Computed values

Within r2SCAN, YAlGeO5 (space group Pbam) (at 300 K) is found to have a phonon frequency below which 50% of the heat is carried of 85 cm^-1 and a phonon frequency below which 90% of the heat is carried of 270 cm^-1. Within r²SCAN+U, ScCrTeO₆ (space group P3̄1c) (at T = 300 K) is found to have a phonon frequency below which 50% of the heat is carried of 82 cm^-1 and a phonon frequency below which 90% of the heat is carried of 206 cm^-1. Within r2SCAN, Ru₃IrO₈ (space group Immm) (at T = 600 K) is found to have a phonon frequency below which 50% of the heat is carried of 95 cm^-1 and a phonon frequency below which 90% of the heat is carried of 230 cm^-1. InGa₂MoO₆ (space group C2/c) (at T = 300 K) was studied in r²SCAN+U, where its phonon frequency below which 50% of the heat is carried equals 61 cm^-1 and its phonon frequency below which 90% of the heat is carried equals 151 cm^-1. Bi2MnS4 (space group C2/m) (at 300 K) was studied in r2SCAN, where its phonon frequency below which 50% of the heat is carried equals 33 cm^-1 and its phonon frequency below which 90% of the heat is carried equals 138 cm^-1. Within r²SCAN+rVV10, AlGeTe₃ (space group P3̄1m) (at T = 300 K) is found to have a phonon frequency below which 50% of the heat is carried of 37 cm^-1 and a phonon frequency below which 90% of the heat is carried of 72 cm^-1. TiAs₂O₇ (space group P2₁/c) (at T = 600 K) was studied in r2SCAN, where its phonon frequency below which 50% of the heat is carried equals 55 cm^-1 and its phonon frequency below which 90% of the heat is carried equals 270 cm^-1. Within r²SCAN+U, SrLaCoO4 (space group I4mm) (at 600 K) is found to have a phonon frequency below which 50% of the heat is carried of 68 cm^-1 and a phonon frequency below which 90% of the heat is carried of 277 cm^-1. Within r2SCAN, Ca₅As₄P₄ (space group C2/m) (at T = 300 K) is found to have a phonon frequency below which 50% of the heat is carried of 54 cm^-1 and a phonon frequency below which 90% of the heat is carried of 141 cm^-1. LaMgB₃O₇ (space group Cmme) (at T = 300 K) was studied in r2SCAN, where its phonon frequency below which 50% of the heat is carried equals 100 cm^-1 and its phonon frequency below which 90% of the heat is carried equals 480 cm^-1. Se₂S (space group C2) (at T = 600 K) was studied in r²SCAN+rVV10, where its phonon frequency below which 50% of the heat is carried equals 43 cm^-1 and its phonon frequency below which 90% of the heat is carried equals 99 cm^-1. Within r²SCAN+U, BaMn₂(PO₄)₂ (space group R3̄) (at T = 600 K) is found to have a phonon frequency below which 50% of the heat is carried of 70 cm^-1 and a phonon frequency below which 90% of the heat is carried of 953 cm^-1. Within r2SCAN, Gd₂MoO₃(SeO₃)₃ (space group P1̄) (at T = 300 K) is found to have a phonon frequency below which 50% of the heat is carried of 42 cm^-1 and a phonon frequency below which 90% of the heat is carried of 102 cm^-1. Within r2SCAN, BaMg(SO₄)₂ (space group R3̄) (at T = 600 K) is found to have a phonon frequency below which 50% of the heat is carried of 57 cm^-1 and a phonon frequency below which 90% of the heat is carried of 195 cm^-1. Within r²SCAN+rVV10, Ba₃Sn₂S₇ (space group P2₁/c) (at T = 300 K) is found to have a phonon frequency below which 50% of the heat is carried of 23 cm^-1 and a phonon frequency below which 90% of the heat is carried of 82 cm^-1. CoCrSbO₆ (space group P4₂nm) (at T = 600 K) was studied in r²SCAN+U, where its phonon frequency below which 50% of the heat is carried equals 100 cm^-1 and its phonon frequency below which 90% of the heat is carried equals 277 cm^-1. Within r²SCAN+rVV10, RhPS₄ (space group P1̄) (at T = 300 K) is found to have a phonon frequency below which 50% of the heat is carried of 49 cm^-1 and a phonon frequency below which 90% of the heat is carried of 163 cm^-1. Within r2SCAN, Zr₃O₃N₂ (space group Cm) (at T = 300 K) is found to have a phonon frequency below which 50% of the heat is carried of 70 cm^-1 and a phonon frequency below which 90% of the heat is carried of 205 cm^-1. Within r2SCAN, Mg₆Sn₂Ge (space group Immm) (at T = 300 K) is found to have a phonon frequency below which 50% of the heat is carried of 56 cm^-1 and a phonon frequency below which 90% of the heat is carried of 186 cm^-1. CoTeO₄ (space group P2₁/c) (at T = 600 K) was studied in r²SCAN+U, where its phonon frequency below which 50% of the heat is carried equals 90 cm^-1 and its phonon frequency below which 90% of the heat is carried equals 207 cm^-1. KPO₂NH (space group R3̄) (at T = 300 K) was studied in r2SCAN, where its phonon frequency below which 50% of the heat is carried equals 49 cm^-1 and its phonon frequency below which 90% of the heat is carried equals 114 cm^-1. SrZrSi₂O₇ (space group P2₁/c) (at T = 300 K) was studied in r2SCAN, where its phonon frequency below which 50% of the heat is carried equals 53 cm^-1 and its phonon frequency below which 90% of the heat is carried equals 164 cm^-1. brannerite-type CdV2O6 (space group C2/m) (at 600 K) was studied in r2SCAN, where its phonon frequency below which 50% of the heat is carried equals 119 cm^-1 and its phonon frequency below which 90% of the heat is carried equals 670 cm^-1. MgAgAs-type ErPdSb (at T = 600 K) was studied in r2SCAN, where its phonon frequency below which 50% of the heat is carried equals 56 cm^-1 and its phonon frequency below which 90% of the heat is carried equals 117 cm^-1. Within r²SCAN+rVV10, ZnInGeAs₃ (space group Cm) (at T = 300 K) is found to have a phonon frequency below which 50% of the heat is carried of 41 cm^-1 and a phonon frequency below which 90% of the heat is carried of 99 cm^-1. Ba2SiN2 (space group Cmce) (at 300 K) was studied in r2SCAN, where its phonon frequency below which 50% of the heat is carried equals 42 cm^-1 and its phonon frequency below which 90% of the heat is carried equals 210 cm^-1. Within r2SCAN, Ca₂AgF₆ (space group P1̄) (at T = 300 K) is found to have a phonon frequency below which 50% of the heat is carried of 61 cm^-1 and a phonon frequency below which 90% of the heat is carried of 233 cm^-1. Within r²SCAN+rVV10, Ba₂GaAsO (space group P2₁/m) (at T = 600 K) is found to have a phonon frequency below which 50% of the heat is carried of 38 cm^-1 and a phonon frequency below which 90% of the heat is carried of 109 cm^-1. Th₂PON (space group P3m1) (at T = 600 K) was studied in r2SCAN, where its phonon frequency below which 50% of the heat is carried equals 60 cm^-1 and its phonon frequency below which 90% of the heat is carried equals 119 cm^-1. NaYS₂ (space group R3̄m) (at T = 600 K) was studied in r2SCAN, where its phonon frequency below which 50% of the heat is carried equals 82 cm^-1 and its phonon frequency below which 90% of the heat is carried equals 157 cm^-1. Within r2SCAN, α-BeH₂ (at T = 300 K) is found to have a phonon frequency below which 50% of the heat is carried of 137 cm^-1 and a phonon frequency below which 90% of the heat is carried of 323 cm^-1. Within r2SCAN, TbNbO4 (space group C2/c) (at 600 K) is found to have a phonon frequency below which 50% of the heat is carried of 73 cm^-1 and a phonon frequency below which 90% of the heat is carried of 385 cm^-1.